Calculated properties

We ran HSE06 on S on N's site in Ba3P6O6N8 (P-3) (site 6g at 0.02 0.33 0.4) and found that its (1-/1+) defect level above the top of the valence band is 3.61 eV, its (1-/1+) defect level below the bottom of the conduction band is 2.42 eV, its (2-/1-) defect level above the top of the valence band is 4.15 eV, its (2-/1-) defect level below the bottom of the conduction band is 1.87 eV, its (3-/2-) defect level above the top of the valence band is 4.66 eV and its (3-/2-) defect level below the bottom of the conduction band is 1.37 eV.
We ran r2SCAN with HSE06 band edges on Dy on the Zn site in AsPSiZn (Cc, no. 9) (remark: 4f levels left out) and found that its (0/1+) defect level above the top of the valence band is 1.77 eV, its (0/1+) defect level below the bottom of the conduction band is 0.04 eV, its (1-/0) defect level above the top of the valence band is 1.80 eV and its (1-/0) defect level below the bottom of the conduction band is 0.01 eV.
We ran HSE06 on In on Ga's site in amorphous Ga2O3 (mean over sites) (remark: this method failed its lab check; a learned potential made the glass; the carrier often lies away from the defect) and found that its (0/1+) defect level above the top of the valence band is 0.66 eV and its (0/1+) defect level below the bottom of the conduction band is 3.09 eV.
We ran r2SCAN with HSE06 band edges on S on P's site in beta-RuP4 (P-1) (site 2i at 0.27 0.43 0.45) (remark: further charges may be stable) and found that its (0/1+) defect level above the top of the valence band is 1.91 eV and its (0/1+) defect level below the bottom of the conduction band is 0.02 eV.
We ran r2SCAN with HSE06 band edges on interstitial O in PrInO3 (Pnma) (remark: 4f levels left out) and found that its (0/1+) defect level above the top of the valence band is 0.77 eV, its (0/1+) defect level below the bottom of the conduction band is 3.43 eV, its (2-/0) defect level above the top of the valence band is 2.28 eV and its (2-/0) defect level below the bottom of the conduction band is 1.92 eV.
We ran r2SCAN with HSE06 band edges on interstitial As in Al7BN8 (Cm) and found that its (0/1+) defect level above the top of the valence band is 2.83 eV, its (0/1+) defect level below the bottom of the conduction band is 2.25 eV, its (1-/0) defect level above the top of the valence band is 3.29 eV, its (1-/0) defect level below the bottom of the conduction band is 1.80 eV, its (2-/1-) defect level above the top of the valence band is 4.40 eV and its (2-/1-) defect level below the bottom of the conduction band is 0.69 eV.
We ran HSE06 on Cl on the O site in CdN₃O₆Tl (R3, no. 146) (site 9b at 0.0 0.77 0.29) and found that its (0/1+) defect level above the top of the valence band is 0.94 eV, its (0/1+) defect level below the bottom of the conduction band is 2.92 eV, its (1-/0) defect level above the top of the valence band is 2.19 eV and its (1-/0) defect level below the bottom of the conduction band is 1.67 eV.
We ran HSE06 on interstitial O in La2O2Se (P-3m1) and found that its (2-/0) defect level above the top of the valence band is 0.88 eV and its (2-/0) defect level below the bottom of the conduction band is 2.50 eV.
When a Si self-interstitial in Mg₂O₄Si (Fd3̄m, no. 227) is calculated with DD-RSH-CAM (remark: further charges may be stable), the (2+/4+) defect level above the top of the valence band is 4.55 eV, the (2+/4+) defect level below the bottom of the conduction band is 4.63 eV, the (1+/2+) defect level above the top of the valence band is 5.81 eV, the (1+/2+) defect level below the bottom of the conduction band is 3.37 eV, the (0/1+) defect level above the top of the valence band is 6.45 eV and the (0/1+) defect level below the bottom of the conduction band is 2.74 eV.
We ran r2SCAN+rVV10 with HSE06 band edges on O on As's site in Al2SbAs (P-4m2) (remark: further charges may be stable) and found that its (1-/1+) defect level above the top of the valence band is 0.69 eV and its (1-/1+) defect level below the bottom of the conduction band is 0.64 eV.
When Nb on the Zr site in F₂₂O₂SrZr₆ (P6₃mc, no. 186) (site 6c at 0.17 0.83 0.38) is calculated with HSE06 (remark: The perfect crystal gains by a distortion that a defect or a carrier set off in another calculation, so it is probably unstable at 0 K, and these numbers are for the undistorted form), the (0/1+) defect level above the top of the valence band is 4.15 eV and the (0/1+) defect level below the bottom of the conduction band is 2.63 eV.
When Ni on the Zn site in CdSe₂Zn (I4̄2d, no. 122) is calculated with r2SCAN+rVV10 with HSE06 band edges, the (0/1+) defect level above the top of the valence band is 0.29 eV, the (0/1+) defect level below the bottom of the conduction band is 1.61 eV, the (1-/0) defect level above the top of the valence band is 1.81 eV and the (1-/0) defect level below the bottom of the conduction band is 0.09 eV.